{"compound": "Zr3TiIn2C2", "space_group": "P3m1", "method": "r2SCAN", "remark": "doubtful", "electron-phonon coupling constant λ": 0.170}
{"compound": "PdAgZn2", "space_group": "Fm-3m", "method": "r2SCAN", "electron-phonon coupling constant λ": 0.369, "electrons' mean free path at 300 K [nm]": 13.41}
{"compound": "V6IrCo", "space_group": "Pm-3", "method": "r2SCAN", "electron-phonon coupling constant λ": 0.254, "electrons' mean free path at 300 K [nm]": 6.476}
{"compound": "ordered Mo0.5W1.5Ta", "space_group": "Cmm2", "method": "r2SCAN", "electron-phonon coupling constant λ": 0.271, "electrons' mean free path at 300 K [nm]": 14.37}
{"compound": "Cu2Pt", "space_group": "Fd-3m", "method": "PBEsol", "electron-phonon coupling constant λ": 0.204, "electrons' mean free path at 300 K [nm]": 20.33}
{"compound": "TaTiW", "space_group": "Imma", "system": "on the lattice of ZrTiW", "method": "PBEsol", "electron-phonon coupling constant λ": 0.445, "electrons' mean free path at 300 K [nm]": 3.052}
{"compound": "IrRh2Al3", "space_group": "Cmmm", "method": "r2SCAN", "electron-phonon coupling constant λ": 0.112, "electrons' mean free path at 300 K [nm]": 62.85}
{"compound": "TiW2", "space_group": "Fd-3m", "method": "PBEsol", "electron-phonon coupling constant λ": 0.225, "electrons' mean free path at 300 K [nm]": 14.74}